DFT results

double perovskite LuNbO6Sr2
functional: r²SCAN
CBM effective mass: 1.10 mₑ

triclinic C15H17N3O3S in P-1
functional: r²SCAN+rVV10
volume per atom: 9.1 Å3/atom

monoclinic Ga2S3 in Cc
functional: r²SCAN
energy above the hull (EAH): 0.0 meV per atom
energy of cohesion: 3.72 eV per atom
ρ_calc: 3.56 g/cc
experimental value: cohesive energy = 3.92 eV per atom (heats of formation), density = 3.74 g/cm³ (α, monoclinic)

tetragonal HfIrMgPt in I-4m2
functional: r²SCAN
average Mg Bader charge: 1.61 e
average Hf Bader charge: 1.82 e
average Ir Bader charge: -1.75 e
average Pt Bader charge: -1.68 e

Heusler GaHfNi2
functional: HSE06+D3
ΔEf: -0.66 eV per atom

tetragonal AgAsMn3Te2 (103) in P4/nmm
functional: r²SCAN+rVV10
surface energy: 0.61 J m⁻²

orthorhombic STe4Zn5 in Imm2, sulfur monovacancy
functional: HSE
charge-state transition level (0/2+) referenced to the VBM: 0.69 eV
charge-state transition level (0/2+) under the CBM: 1.28 eV

tetragonal CuSb2Tb (100) in P4/nmm, film 4.3 angstroms in thickness
functional: GGA-PBEsol
computed bandgap energy: 0.00 eV

monoclinic La3RuSi3 in C2/m
functional: r²SCAN
La 5d orbital occupancy per atom: 2.2
DOS-weighted average of E − EF over occupied La 5d states: -1.99 eV
La 4f orbital occupancy per atom: 0.1
DOS-weighted average of E − EF over occupied La 4f states: -1.62 eV
Ru 4d orbital occupancy per atom: 7.4
DOS-weighted average of E − EF over occupied Ru 4d states: -2.40 eV

Mg6FeS6O2 in I4/mmm
functional: r²SCAN
volume per atom: 16.5 Å3/atom

CsOsH2Br8 in P-1
functional: r²SCAN+rVV10
distance between the nearest hydrogen and bromine atoms: 1.48 Å
distance between the nearest osmium and bromine atoms: 2.44 Å
distance between the nearest cesium and bromine atoms: 3.75 Å

Pt2AuCu5 in I4/mmm
functional: GGA-PBEsol
computed bandgap energy: 0.00 eV